| Compound | Symmetry | Method | Remark | Result |
|---|---|---|---|---|
| Sn2PbSi5 | Cmm2 | GGA-PBEsol | - | conventional cell volume 405.6 Å³; number of atoms in the cell 16 |
| MgHgSi2P4 | I-4 | r2SCAN+rVV10 | - | volume of the conventional unit cell 332.3 Å³; number of formula units Z 2; volume per atom 20.77 Å³ |
| Ge | - | PW91 | - | unit cell volume (8 atoms) 193.1 Å³ |
| K2MnHgCl6 | P-1 | r²SCAN | not the ground state | cell volume V 262.8 Å³; number of formula units Z 1 |
| InAlTe3 | Cc | r²SCAN | - | unit-cell volume (Z = 4) 701.2 Å³ |
| Ni5(SO3)4Br2 | P-1 | r2SCAN+U | - | unit-cell volume 316.2 Å³; number of atoms in the cell 23 |
| Cd2UWO8 | Cmmm | r²SCAN | - | unit cell volume 324.2 Å³; number of formula units Z 2 |
| Al3InO6 | R3 | GGA-PBEsol | - | unit cell volume (hexagonal axes) 284.1 Å³; number of formula units Z 3; volume per atom 9.471 Å³ |
| antifluorite Rb2S | Fm-3m | r2SCANh | - | cell volume 467.5 Å³; number of atoms in the cell 12; volume per atom 38.96 Å³ |
| CuC6H10O4N2·2H2O | P21 | r2SCAN+rVV10 | - | unit cell volume 472.1 Å³; number of formula units Z 2 |
| Li3Ru5Si2 | R-3m | r²SCAN | - | unit cell volume (hexagonal axes, 30 atoms) 360.9 Å³ |
| CaMg2Ni2 | I4/mmm | r²SCAN | - | unit cell volume (Z = 2) 189.0 Å³ |
| CaZr22MoO24N16 | Pm | r2SCANh | - | cell volume V 912.6 Å³; number of atoms in the cell 64 |
| SrY2PO2N3 | Fmm2 | r²SCAN | - | cell volume V (Z = 8) 900.7 Å³; volume per atom 12.51 Å³ |
| Pt3In | Cmmm | PET-OMat-S (machine-learned potential) | - | cell volume 133.6 Å³; number of atoms in the cell 8 |
| xenotime YPO4 | - | r²SCAN | - | cell volume (Z = 4) 286.4 Å³; volume per atom 11.93 Å³ |